Q: What does PET-OMat-S (machine-learned potential) give for Sr2ScInTe4 in P2/m?
A: The unit-cell volume is 272.5 Å³, the number of formula units Z is 1 and the volume per atom is 34.06 Å³.

Task: estimate the MACE-MPA-0 (machine-learned potential) result for In2Ga3P3As2 in R3m.
Answer: unit-cell volume (hexagonal axes, 30 atoms) 729.1 Å³

Q: What does DFT (PBEsol) give for Ag2 Ge1 La6 S14 Si1 in P3?
A: The unit-cell volume is 533.2 Å³ and the number of formula units Z is 1.

Q: What does PW91 give for Sc4Fe2InAl in Pmmm?
A: The unit-cell volume is 144.9 Å³ and the number of formula units Z is 1.

Q: What does Stillinger-Weber (force field) give for Cd6 S3 Se1 Te2 in P3m1?
A: The unit-cell volume is 337.2 Å³, the number of atoms in the cell is 12 and the volume per atom is 28.10 Å³.

Q: What does HSE06 hybrid DFT give for Al1 La1 O1 in P4/nmm?
A: The unit-cell volume (6 atoms) is 134.5 Å³.

Task: estimate the r2SCAN meta-GGA result for La2 Pt2 Zn3 in C2/m.
Answer: unit-cell volume 291.1 Å³ and number of formula units Z 2

Q: What does AM05 give for AlN in F-43m?
A: The unit-cell volume is 83.82 Å³ and the number of formula units Z is 4.

Task: estimate the DFT (PBE) result for CaSc3ZrSi5 in P21/m.
Answer: unit-cell volume 378.6 Å³ and number of atoms in the cell 20

Q: What does DFT (PBE) give for rock-salt ZrC in Fm-3m?
A: The unit-cell volume (Z = 4) is 104.5 Å³.

Q: What does BLYP give for Ag1 Mg2 Rh1 in Fm-3m?
A: The unit-cell volume (Z = 4) is 276.3 Å³.

Task: estimate the PET-OMAD-S (machine-learned potential) result for Zn4STe3 in Amm2.
Answer: unit-cell volume (16 atoms) 411.1 Å³ and volume per atom 25.69 Å³

Task: estimate the PET-OMAD-S (machine-learned potential) result for Ba1 Nb1 S3 in P63/mmc.
Answer: unit-cell volume (Z = 2) 225.9 Å³

Q: What does MACE-MPA-0 (machine-learned potential) give for Cd4 S3 Te1 in P3m1?
A: The unit-cell volume is 230.1 Å³, the number of formula units Z is 1 and the volume per atom is 28.76 Å³.

Q: What does r2SCAN+rVV10 give for Rb3CuCl5 in C2/c?
A: The unit-cell volume is 1044 Å³ and the number of atoms in the cell is 36.

Task: estimate the r2SCAN meta-GGA result for antifluorite magnesium stannide.
Answer: unit-cell volume 308.6 Å³, number of formula units Z 4 and volume per atom 25.72 Å³

Task: estimate the r2SCAN meta-GGA result for NbW in I41/amd.
Answer: unit-cell volume 134.0 Å³ and number of atoms in the cell 8

Task: estimate the HSE06 hybrid DFT result for Pb1 Sn2 Te3 in Immm.
Answer: unit-cell volume (12 atoms) 395.6 Å³

Q: What does r2SCAN+U give for Ni8ScB15O32 in P1?
A: The unit-cell volume is 444.1 Å³ and the number of atoms in the cell is 56.

Q: What does r2SCAN+D3(BJ)-ATM give for ordered Cd0.5Mg0.5Cl2 in C2/m?
A: The unit-cell volume (12 atoms) is 284.4 Å³.

Task: estimate the CHGNet 0.3.0 (machine-learned potential) result for indium oxide in C2/m.
Answer: unit-cell volume 275.7 Å³ and number of formula units Z 4

Task: estimate the DFT (PBE) result for O4 Ti1 V1 in Pmn21.
Answer: unit-cell volume (Z = 2) 137.4 Å³ and volume per atom 11.45 Å³

Q: What does r2SCAN+rVV10 give for Li2HoYTe4 in P2/m?
A: The unit-cell volume (Z = 2) is 451.5 Å³ and the volume per atom is 28.22 Å³.

Task: estimate the r2SCAN meta-GGA result for LaIrS6 in R-3.
Answer: unit-cell volume (hexagonal axes, 24 atoms) 481.0 Å³ and volume per atom 20.04 Å³

Task: estimate the r2SCAN meta-GGA result for Br2 Fr2 K2 O1 in I4/mmm.
Answer: unit-cell volume 518.8 Å³ and number of atoms in the cell 14

Q: What does DFT (PBE) give for Al1 Ga1 P2 in P3m1?
A: The unit-cell volume is 250.4 Å³, the number of formula units Z is 3 and the volume per atom is 20.86 Å³.

Q: What does rVV10 give for Cl4 Ir4 O1 S3 in P3m1?
A: The unit-cell volume is 228.7 Å³ and the number of formula units Z is 1.

Task: estimate the r2SCAN+rVV10 result for H5 I1 O2 in Cm.
Answer: unit-cell volume (16 atoms) 205.1 Å³ and volume per atom 12.82 Å³

Task: estimate the r2SCAN meta-GGA result for Na15 Sc2 Se3 in R-3m.
Answer: unit-cell volume (hexagonal axes) 2026 Å³ and number of formula units Z 3

Task: estimate the r2SCAN meta-GGA result for Ga2 La3 Ni4 in C2/m.
Answer: unit-cell volume (Z = 2) 351.9 Å³ and volume per atom 19.55 Å³

Q: What does r2SCAN+rVV10 give for Al1 Mn1 Y1 in Imma?
A: The unit-cell volume (Z = 4) is 239.3 Å³.

Task: estimate the PET-OMat-S (machine-learned potential) result for Fe1 Mn5 Ni4 in P4/m.
Answer: unit-cell volume 121.7 Å³ and number of atoms in the cell 10